Calculated properties

## Y3RhIr2 (P4/mmm, no. 123)
r2SCAN results
mass per unit volume: 10.5 g/cm³

## SrPbSi (Pnma, no. 62)
PBEsol results
mass per unit volume: 6.469 g/cm³
mean nearest-neighbour distance: 3.031 Å
unit-cell parameter a: 7.550 Å
lattice parameter b: 4.592 Å
c lattice constant: 9.563 Å
Pb-site bond length averaged over the 4 nearest neighbours: 2.977 Å

## Si0.55Ta0.25Sc0.2O1.256N0.513 glass
a learned potential results
ρ_mass: 4.326 g/cm³
total atomic number density: 74.414 atoms/nm³
mean cationic coordination number: 4.638

## Lu8Hf6O23 (P1, no. 1)
r2SCAN results
mass per unit volume: 9.91 g/cm³
energy relative to competing phases: 38 meV atom⁻¹
E_coh per atom: 7.50 eV/atom